TiPtNiZn [No. 119] by PBEsol => V/N 13 Å³/atom
C8H20BiCuI5N [No. 2] by r²SCAN+rVV10 => E_hull 55 meV per atom, energy of cohesion 3.77 eV/atom, density 3.52 g/cm³, formation energy with SOC -0.229 eV/atom
Zn3Hg2S4Te [Imm2], -0.8% biaxial strain in the (001) plane by optB88-vdW => average DOS within approximately ±0.2 eV of the Fermi level 0.032 states/eV per atom
NaHgIn [P-6m2] by r2SCAN => average Bader volume of Na 9.8 Å3, average Bader volume of Hg 33.7 Å3, average Bader volume of In 31.0 Å3
TiPdCuZn [No. 216] by r2SCAN => unscreened intraband plasma energy 4.12 eV, energy of the lowest plasmon mode 13.39 eV, −Re(ε)/Im(ε) at a wavelength of 633 nm 0.02, solar energy absorption of an opaque layer 45 %, fraction of daylight transmitted by a 10-nm-thick film 31 %, mean interband ε″ (800–2500 nm) 34
LaSeO [No. 64], on the lattice of LaSO by HSE06 => computed direct gap Eg,dir 2.378 eV, median optical excitation energy 6.650 eV
C13H9N5O5Zn [No. 15] by r²SCAN+rVV10 => E_hull 321 meV per atom, energy of cohesion 5.10 eV/atom, density 2.02 g/cm³
stannite Cu2ZnSiTe4 [I-42m], at 6 GPa by PET-OMat-S (machine-learned potential) (remark: without LO-TO splitting) => highest Γ-point phonon frequency 380 cm⁻¹
C7H13Br3OTe [No. 2] by r²SCAN+rVV10 => shortest H–O distance 0.98 angstrom, shortest C–H distance 1.09 angstrom, dNN(C–C) 1.33 angstrom, shortest C–Br distance 1.90 angstrom, shortest C–Te distance 2.10 angstrom, shortest H–Br distance 2.36 angstrom
Ag2GeTe2S [No. 36] by r²SCAN+rVV10 and r²SCAN => average high-frequency dielectric constant ε∞ 11.96
LaNi2Sb2 [No. 129] by r2SCAN => average Bader charge of La 1.54 e, average Bader charge of Ni -0.40 e, average Bader charge of Sb -0.36 e
CaCoP [No. 12] by r2SCAN => ωp 1.95 eV, r.m.s. Fermi speed 2.51 ×10⁵ m/s, product of electrical resistivity ρ and carrier mean free path λ 34.5 ×10⁻¹⁶ Ω m², minimum plasma energy ħω_p 1.30 eV, max. plasma freq. 2.44 eV, ρλ along the most favorable axis 24.3 ×10⁻¹⁶ Ω m²
Sr2Ag3In4Sn [No. 115] by r2SCAN => V/N 26 Å³/atom
inverse spinel NiGa2O4 [No. 91] by r²SCAN+U and PBEsol+U => vibrational frequency with the highest IR intensity 406 cm⁻¹, maximum IR mode intensity 927 km/mol, total IR intensity 4212 km/mol, ωLO,max 713 cm⁻¹
YZrSn [No. 129] by r2SCAN => number of 5p electrons per tin atom in filled states 3.2, barycentre of the filled part of the Sn 5p band referenced to the Fermi energy -2.22 eV
SrAs [No. 189], holes by HSE06 with spin–orbit coupling => Seebeck coefficient at 900 K and a carrier concentration of 1e+18 cm⁻³ -128 μV K⁻¹, Seebeck coefficient at 900 K and a carrier concentration of 1e+19 cm⁻³ 323 μV K⁻¹, Seebeck coefficient at 900 K and a carrier concentration of 1e+20 cm⁻³ 214 μV K⁻¹, Seebeck coefficient at 900 K and a carrier concentration of 1e+21 cm⁻³ 80 μV K⁻¹
CoIr2Zn [No. 99] by PBEsol => average DOS within approximately ±0.2 eV of the Fermi level 0.909 states/eV per atom, average electron speed at the Fermi level 3.243 10⁵ m/s, DOS spin polarization near EF -0.44 %, largest local magnetic moment (spin contribution) 1.049 Bohr magnetons, spin-orbit-induced magnetic anisotropy energy (positive for an easy axis) 0.291 meV per atom, uniaxial magnetocrystalline anisotropy constant Ku (positive for easy axis) 3.603 MJ/m³
GaAlSe2 [No. 140] by r2SCAN => shortest Al–Se distance 2.40 angstrom, dNN(Ga–Ga) 3.10 angstrom
Zn (0001)–B-terminated AlB2 (0001) interface by r²SCAN+rVV10 => work of separation 1.30 J m⁻², adhesion energy Wad (capped at twice the metal's surface energy) 1.15 J m⁻², wetting angle θ 0 deg, interfacial separation 2.10 angstrom
GdCo2SiC [No. 63] by r2SCAN => ωp 2.38 eV, r.m.s. Fermi speed 3.01 ×10⁵ m/s, product of electrical resistivity ρ and carrier mean free path λ 28.7 ×10⁻¹⁶ Ω m², minimum plasma energy ħω_p 1.94 eV, max. plasma freq. 2.79 eV, ρλ along the most favorable axis 21.6 ×10⁻¹⁶ Ω m²
PtSnTe4 [No. 10] by r²SCAN+rVV10 => bulk elastic modulus 39 GPa
CoOF3 [C2/m] by r²SCAN+U+rVV10 shifted to the HSE06 gap => refractive index extrapolated to infinite wavelength 1.71, ε_inf 2.91, index of refraction n for 589 nm light 1.78, Δn (long-wavelength limit) 0.141, 589 nm birefringence 0.230, constringence 8.0
Cu2RhCo4Ni [No. 123] by MACE-MPA-0 (machine-learned potential) => elastic stiffness c44 125.4 GPa, isotropic Poisson ratio (VRH) 0.285, isotropic aggregate VP 5.723 km s⁻¹, polycrystalline transverse sound velocity 3.137 km s⁻¹, Debye temperature ΘD from the average sound velocity 459.4 K
ZrMoN2 [No. 62] by r2SCAN => shortest Mo–N distance 2.12 angstrom, shortest Zr–N distance 2.27 angstrom
Zn2WO4 [C2/c], Li on Zn's site by r²SCAN with HSE06 band edges => charge-state transition level (-/+) referenced to the VBM 0.90 eV, charge-state transition level (-/+) under the CBM 0.97 eV
Ag2CuIn [Imm2] by LDA => computed energy gap 0.0 eV
BaRhZn2 [No. 160] by r2SCAN => real part of the dielectric constant at a wavelength of 633 nm -5.7, optical dielectric constant (imaginary part, 633 nm) 15
Mg2Cu [Fddd] by r2SCAN => average Bader volume of Mg 8.7 Å3, average Bader volume of Cu 35.8 Å3
NdCN2F [No. 63] by SevenNet-0 (machine-learned potential) (remark: without LO-TO splitting) => highest Γ-point phonon frequency 2043 cm⁻¹
Pr4MgCo [No. 216] by r2SCAN => E_f 0.0 eV/atom
YbPdSn [No. 62] by r2SCAN => maximum ρλ over the transport axes 23.5 ×10⁻¹⁶ Ω m²
AgZnGaTe3 [No. 8] by r²SCAN+rVV10 with HSE06 band edges => p-type Fermi-level pinning energy relative to the valence band maximum -0.18 eV, n-type pinning energy below the conduction band minimum 0.40 eV